* BiScS2 (space group P3m1): r2SCAN+rVV10 N(E_F) with SOC 0.16 per eV per atom
* BiIn8Ca2 (space group No. 123): r2SCAN N(E_F) with SOC 0.48 per eV per atom
* AlWV2 (space group No. 123): r2SCAN N(E_F) with SOC 0.70 per eV per atom, E_coh (SOC) 5.29 eV per atom
* Au4Ba3Ge4 (space group No. 71): r2SCAN N(E_F) with SOC 0.50 per eV per atom
* SnRhNiLaP (space group No. 129): r2SCAN N(E_F) with SOC 0.59 per eV per atom
* Y5Ni2Te2 (space group Cmcm): r2SCAN+rVV10 N(E_F) with SOC 0.81 per eV per atom
* Ra3In2Bi4 (space group C2/m): r2SCAN+rVV10 N(E_F) with SOC 0.12 per eV per atom
* Pt9MnGe2 (space group No. 123): r2SCAN N(E_F) with SOC 0.49 per eV per atom
* Hf6C4P (space group No. 63): r2SCAN N(E_F) with SOC 0.16 per eV per atom, E_coh (SOC) 7.48 eV per atom
* Co2Te5 (space group No. 15): r2SCAN N(E_F) with SOC 0.38 per eV per atom
* Ta4VFe3 (space group Pmmm): r2SCAN N(E_F) with SOC 0.86 per eV per atom, E_coh (SOC) 6.10 eV per atom
* FeMnCuTe4 (space group No. 91): r2SCAN N(E_F) with SOC 0.45 per eV per atom
* SnGa2Au2 (space group No. 194): r2SCAN N(E_F) with SOC 0.31 per eV per atom
* GaIr5Ti6 (space group No. 12): r2SCAN N(E_F) with SOC 0.26 per eV per atom
* La2C2Te (space group C2/c): r2SCAN N(E_F) with SOC 0.17 per eV per atom
* Pd6MgTe2 (space group No. 189): r2SCAN N(E_F) with SOC 0.40 per eV per atom
* Ga3IrZr2 (space group No. 194): r2SCAN N(E_F) with SOC 0.63 per eV per atom
* ZnPtTi (space group No. 194): r2SCAN N(E_F) with SOC 0.44 per eV per atom, E_coh (SOC) 4.49 eV per atom
* Pt6Pd5Sc (space group No. 71): r2SCAN N(E_F) with SOC 1.25 per eV per atom
* CaPdPtIn (space group F-43m): r2SCAN N(E_F) with SOC 0.44 per eV per atom
* IrCa2C2 (space group No. 164): r2SCAN N(E_F) with SOC 0.43 per eV per atom, E_coh (SOC) 5.51 eV per atom
* PtNiZr (space group No. 63): r2SCAN N(E_F) with SOC 0.67 per eV per atom, E_coh (SOC) 5.91 eV per atom
* AgPtSc (space group No. 63): r2SCAN N(E_F) with SOC 0.42 per eV per atom
* Al2ZnTa (space group No. 139): r2SCAN N(E_F) with SOC 0.35 per eV per atom, E_coh (SOC) 4.27 eV per atom
* PtNi2Mn (space group No. 119): r2SCAN N(E_F) with SOC 1.13 per eV per atom, E_coh (SOC) 4.67 eV per atom
* Sn4IrNi (space group No. 123): r2SCAN N(E_F) with SOC 0.30 per eV per atom
* In2Ir2Co2MnTi (space group No. 115): r2SCAN N(E_F) with SOC 0.33 per eV per atom
* Pd2LaSrSb2 (space group No. 194): r2SCAN+rVV10 N(E_F) with SOC 0.29 per eV per atom
* Pt2Pd2Fe (space group No. 139): r2SCAN N(E_F) with SOC 0.85 per eV per atom
* ordered Ba0.5Sr0.5Pt4B (space group No. 191): r2SCAN N(E_F) with SOC 0.40 per eV per atom
* AlAu3 (space group No. 71): r2SCAN N(E_F) with SOC 0.22 per eV per atom
* Ir4RhLa8 (space group No. 166): r2SCAN N(E_F) with SOC 0.73 per eV per atom, E_coh (SOC) 5.41 eV per atom